Calculations on TaSe3 (space group P21/m) with r2SCAN meta-GGA yield a width of the hyperbolic range of photon energy of 0.11 eV, a chroma C* of 8, a lightness L* of 70, a redness a* of 4, a yellowness b* of 7 and a least plasma energy over polarisations of 0.69 eV.
With r2SCAN meta-GGA, we obtain for Mo$_{9}$Se$_{11}$ (space group No. 176) a width of the hyperbolic range of photon energy of 0.00 eV, a chroma C* of 2, a lightness L* of 66.8, a redness a* of -2, a yellowness b* of -1 and a least plasma energy over polarisations of 0.54 eV.
Calculations on Sr$_{6}$NiIn$_{2}$ (space group No. 189) with r2SCAN meta-GGA yield a width of the hyperbolic range of photon energy of 0.00 eV, a chroma C* of 7, a lightness L* of 80, a redness a* of -3, a yellowness b* of 7 and a least plasma energy over polarisations of 1.45 eV.